* ordered CuGa<sub>0.5</sub>Al<sub>0.5</sub>SeS [C2]: r2SCAN meta-GGA K/G 2.25, v<sub>l</sub> 5.20 km/s, transverse sound velocity 2.75 km/s, Debye velocity 3.07 km/s, Debye temperature 337 K, amorphous limit of the lattice thermal conductivity 0.81 W m-1 K-1
* CuSnIrS<sub>4</sub> [Imma]: r2SCAN meta-GGA dE_g/dP 12.9 meV/GPa, theoretical ∂E<sub>g</sub>/∂(ln V) -1.23 eV, theoretical change in the smallest direct energy gap per unit volumetric strain -1.53 eV, bulk modulus under hydrostatic loading 95.5 GPa
* Ti<sub>2</sub>Te [Pnma], no spin: r2SCAN meta-GGA E<sub>form</sub> -0.53 eV per atom
* C6H6AgN3O4 [P21/c]: r²SCAN+rVV10 E above hull 221 meV/atom, energy of cohesion 4.87 eV per atom, density ρ 2.48 g/cm^3
* BiMoS3 [P21]: r²SCAN+rVV10 volume per atom 21.6 Å³/atom
* Lu<sub>5</sub>Se<sub>6</sub>S<sub>2</sub> [P4<sub>3</sub>32], (110) slab: r2SCAN meta-GGA vacuum work function 5.44 eV
* LaIn [P4/mmm]: r2SCAN meta-GGA mean Bader atomic volume of lanthanum 26.2 Å³, mean Bader atomic volume of indium 35.1 Å³
* Li<sub>2</sub>AcReN<sub>4</sub> [Pmn2<sub>1</sub>]: r2SCAN meta-GGA average electron effective mass 2.50 m₀
* CsK<sub>2</sub>TcO<sub>4</sub> [I-42m]: r2SCAN meta-GGA m<sub>e</sub>* in the ab plane 1.4 m₀, electron effective mass along the c axis 4.7 m₀
* ZnGaAsS [R3m], +2.25% biaxial strain in the (0001) plane, other dimensions held: HSE06 hybrid DFT theoretical band-gap energy 1.76 eV
* Fe3IrPt4 [Pmma]: r2SCAN meta-GGA local magnetic moment on Ir 0.39 μB
* Sc<sub>2</sub>O<sub>2</sub>(SeO<sub>3</sub>) [P2<sub>1</sub>/c]: r2SCAN meta-GGA volume per atom 13.4 Å³/atom
* GdB<sub>12</sub> [Fm-3m]: r2SCAN meta-GGA E<sub>form</sub> -0.25 eV per atom
* SrGdCrO<sub>4</sub> [I4mm]: r²SCAN+U m<sub>e</sub>* in the ab plane 1.6 m₀, electron effective mass along the c axis 2.3 m₀
* ordered Cd<sub>0.5</sub>Mg<sub>0.5</sub>S<sub>0.5</sub>Te<sub>0.5</sub> [Pmm2], -2.25% biaxial strain in the (100) plane: r2SCAN meta-GGA low-frequency dielectric constant 8.5
* MoO<sub>2</sub>Br<sub>2</sub> [Cc], free holes: r²SCAN + SOC (remark: The undoped crystal's own electrons and holes change the coefficient by 10 μV/K or more up to 10¹⁸ per cm³ at 900 K, and the second set's often at heavier doping and lower temperature too. Those values hang on the gap, and on giving electrons and holes the same relaxation time. r2SCAN usually makes a gap too narrow. HSE06 gives these bands a gap of 1.98 eV) maximum S²σ/τ at 300 K 12 ×10¹⁰ W/(m K² s), maximum S²σ/τ at 600 K 28 ×10¹⁰ W/(m K² s), maximum S²σ/τ at 900 K 36 ×10¹⁰ W/(m K² s)
* orthorhombic LaInO3 [Pnma]: strained cells' stresses (r²SCAN) longitudinal modulus used as AMSET input 240 GPa
* MnFe<sub>3</sub>PdPt<sub>5</sub> [Pmm2]: BEEF-vdW (remark: not the ground state) E<sub>form</sub> -0.22 eV per atom
* C15H13ClN2S [P-1]: r²SCAN+rVV10 number of electrons in occupied 3p states per S atom 4.0, S 3p-band center vs. VBM (occupied states) -2.82 eV, number of electrons in occupied 3p states per Cl atom 5.1, Cl 3p-band center vs. VBM (occupied states) -3.65 eV
* LaRhSi<sub>2</sub> [Cmcm], (010) slab, outermost layer a half-occupied layer of Si, subsurface Si: r2SCAN meta-GGA vacuum work function 5.25 eV
* orthorhombic scandium monosilicide (010) grown on rhombohedral bismuth telluride (0001): r²SCAN+rVV10 shortest nearest-neighbor distance across the interface 2.89 angstrom
* NaLa<sub>4</sub>Te<sub>5</sub> [Immm]: r2SCAN meta-GGA compression modulus 47 GPa
* CaPd<sub>3</sub>Sn [Cmcm]: r2SCAN meta-GGA E<sub>form</sub> -0.61 eV per atom
* InTi<sub>3</sub>Se<sub>6</sub> [R-3]: r2SCAN meta-GGA temperature coefficient of resistivity at 300 K 0.36 % per K, specific electrical resistance at 77 K 22 μΩ-cm, resistivity of a 8 nm nanowire along the most favorable of the three axes at 300 K 110 μΩ-cm, current-weighted electron mean free path at 300 K 3.0 nm, Drude scattering time τ at 300 K 8.5 fs, electronic thermal conductivity κ<sub>e</sub> at 300 K estimated using the Wiedemann-Franz law 5.8 W m-1 K-1
* Hf<sub>2</sub>Pt<sub>2</sub>InSb [I-42d]: HSE06 + SOC ratio of a-axis electrical conductivity to relaxation time at 600 K without doping 0.00020 ×10¹⁸ per Ω m s, ratio of a-axis electrical conductivity to relaxation time at 900 K without doping 0.013 ×10¹⁸ per Ω m s, intrinsic σ/τ along c at 600 K 0.00020 ×10¹⁸ per Ω m s, intrinsic σ/τ along c at 900 K 0.013 ×10¹⁸ per Ω m s
* Au<sub>4</sub>Al<sub>3</sub> [I4/mmm]: r2SCAN meta-GGA resistivity ρ<sub>a</sub> at T = 300 K 16 μΩ-cm, resistivity parallel to c at 300 K 23 μΩ-cm
* Gd<sub>3</sub>BiO<sub>3</sub> [C2/m]: r2SCAN meta-GGA phonon contribution to the Helmholtz free energy (T = 50 K) 40 meV/atom, phonon contribution to the Helmholtz free energy (T = 100 K) 36 meV/atom, phonon contribution to the Helmholtz free energy (T = 200 K) 17 meV/atom, phonon contribution to the Helmholtz free energy (T = 298 K) -11 meV/atom, phonon contribution to the Helmholtz free energy (T = 600 K) -138 meV/atom, phonon contribution to the Helmholtz free energy (T = 1000 K) -365 meV/atom
* Sc2VO4(AsO4) [I-4m2]: r2SCAN meta-GGA Raman shift of the strongest line 937 cm^-1, area percentage of the strongest Raman peak 22, scattering efficiency of the strongest Raman-active phonon 280 ×10⁻⁹ per cm per sr, total Raman scattering efficiency 1300 ×10⁻⁹ per cm per sr, average electronic dielectric constant 4.24
* UB2C [R-3m]: r2SCAN meta-GGA bare plasma frequency ω<sub>pl</sub> 1.82 eV, rms Fermi velocity ⟨v_F²⟩^(1/2) 2.30 ×10⁵ m/s, product of electrical resistivity ρ and carrier mean free path λ 38.0 ×10⁻¹⁶ Ω m², lowest Drude plasma frequency 1.73 eV, highest plasma frequency ω<sub>p</sub> in any direction 1.86 eV, resistivity scaling figure of merit ρλ for the best axis 37.1 ×10⁻¹⁶ Ω m²
* Sr<sub>2</sub>InBiP [P2<sub>1</sub>/m]: r²SCAN+rVV10 normalized first moment of the occupied Bi 6p projected density of states about E<sub>F</sub> -2.05 eV, number of electrons in occupied 3p states per P atom 4.6, normalized first moment of the occupied P 3p projected density of states about E<sub>F</sub> -2.23 eV
* In<sub>5</sub>AlP<sub>6</sub> [Pm], +0.75% biaxial strain in the (010) plane: r2SCAN meta-GGA average electron effective mass 0.10 m₀
* V5Mo [C2/m]: r2SCAN meta-GGA N_3d(E<sub>F</sub>) of V in states/(eV·V atom) 1.07, N_4d(E<sub>F</sub>) of Mo in states/(eV·Mo atom) 0.44